Simulation summary

| Compound | Symmetry | Case | Functional | Surface EA [eV] | experimental value |
|---|---|---|---|---|---|
| ordered MoS₁.₂Se₀.₈ | Cm, #8 | 2D sheet, 1 layer | optB88-vdW | 4.4 | - |
| AlP₃Si(100) surface | Pnma, #62 | terminated by 3 P over Al₂Si₂, from the bulk band edges | r2SCAN | 5.0 | - |
| ordered Mg₀.₇₅Zn₀.₂₅Te(210) surface | P4̄3m, #215 | terminated by Te over MgZn, from the bulk band edges | r²SCAN+rVV10 | 3.6 | - |
| ordered SrSe₀.₈Te₀.₂(001) surface | I4/m, #87 | 6.3 Å film | r²SCAN+D3(BJ) | 2.0 | - |
| Al₂InSb₃(010) surface | Cc, #9 | 20.0 Å film | PBEsol | 4.1 | - |
| Ba₂GeSe₄(101̄) surface | P2₁/m, #11 | terminated by Ba over Se, from the bulk band edges | HSE06 | 2.2 | - |
| alpha-rubidium telluride(010) surface | - | 5.5 Å film | vdW-DF3-opt2 | 1.6 | Rb2Te (phase not stated): surface electron affinity 0.5 eV |
| Cd₃S₂Te(010) surface | Fdd2, #43 | 12.8 Å film | LDA | 4.6 | - |